formula & space group & theory & remark & result \\
\hline
trigonal CrBiTeO$_6$ & #163 & DFT (r2SCAN) & - & unit cell volume 231.3 Å³; number of formula units Z 2; volume per atom 12.85 Å³ \\
post-perovskite PtCaO$_3$ & - & DFT (r2SCAN) & - & unit cell volume (20 atoms) 228.4 Å³ \\
LiAgBr2 & Pmc21 & r2SCAN+rVV10 & - & unit cell volume (8 atoms) 214.6 Å³ \\
rhombohedral Co$_3$CdMg$_2$O$_6$ & #146 & MACE-MPA-0 (machine-learned potential) & not the ground state & unit cell volume (hexagonal axes, Z = 3) 464.8 Å³; volume per atom 12.91 Å³ \\
trigonal AgTa$_2$ & #164 & DFT (LDA) & - & unit cell volume (3 atoms) 51.07 Å³ \\
CsMnZn3F9 & P-6c2 & PBE+U & - & unit cell volume 565.0 Å³; number of atoms in the cell 28 \\
trigonal Nb$_2$CrBa$_3$O$_9$ & #164 & r2SCAN+U & - & unit cell volume 199.8 Å³; number of formula units Z 1; volume per atom 13.32 Å³ \\
BaCo2Sb2 & Fmmm & PET-OMat-S (machine-learned potential) & - & unit cell volume 468.4 Å³; number of atoms in the cell 20 \\
TiGe & P4/nmm & DFT (PBE) & - & unit cell volume 66.55 Å³; number of formula units Z 2 \\
rhombohedral TaHfCSi & #160 & DFT (r2SCAN) & - & unit cell volume (hexagonal axes, Z = 3) 176.3 Å³ \\
β-ZnCl$_2$ & #14 & r2SCAN+rVV10 & - & unit cell volume (36 atoms) 860.4 Å³; volume per atom 23.90 Å³ \\
SnGe5 & C2/m & DFT (PBE) & - & unit cell volume 620.2 Å³; number of formula units Z 4 \\
orthorhombic Cu$_4$TiAgPt$_4$ & #47 & optB88-vdW & - & unit cell volume (Z = 1) 144.0 Å³ \\
α-Li$_3$N & - & B3LYP & - & unit cell volume 43.20 Å³; number of formula units Z 1 \\
tetragonal SnIn$_2$Y & #123 & DFT (r2SCAN) & - & unit cell volume (4 atoms) 100.3 Å³ \\
triclinic Sn$_7$Te$_2$Cl$_{10}$ & #1 & r2SCAN+rVV10 & - & unit cell volume (19 atoms) 542.5 Å³ \\
BiTaO4 & I41/a & DFT (PBEsol) & - & unit cell volume (24 atoms) 316.8 Å³ \\
hexagonal Sn$_2$Ni$_6$Si & #189 & DFT (r2SCAN) & - & unit cell volume (9 atoms) 118.4 Å³ \\
CoRuCu10 & Cm & PET-OMat-S (machine-learned potential) & - & unit cell volume (24 atoms) 287.4 Å³ \\
Ti2Nb2SeS & Imma & HSE06+D3(BJ) & - & unit cell volume 387.9 Å³; number of formula units Z 4; volume per atom 16.16 Å³ \\
Be2Sc2Al4O11 & C2/c & DFT (r2SCAN) & - & unit cell volume 705.3 Å³; number of formula units Z 4; volume per atom 9.280 Å³ \\
orthorhombic Nb$_3$KO$_8$ & #63 & DFT (PBEsol) & - & unit cell volume 721.0 Å³; number of atoms in the cell 48; volume per atom 15.02 Å³ \\
Sr2MgRuO6 & C2/m & DFT (r2SCAN) & - & unit cell volume (Z = 2) 242.2 Å³ \\
ZrSiN2 & P4/mmm & DFT (PBEsol) & - & unit cell volume 44.49 Å³; number of formula units Z 1 \\